GaAs0.3125Sb0.6875/Al0.875Ga0.125As0.4375Sb0.5625 on Al0.875Ga0.125As0.4375Sb0.5625(001) by HSE06+SOC -> electron barrier from the first layer into the second 0.381 eV, hole barrier from the first layer into the second 0.503 eV, calculated first layer's gap 0.620 eV, calculated second layer's gap 1.50 eV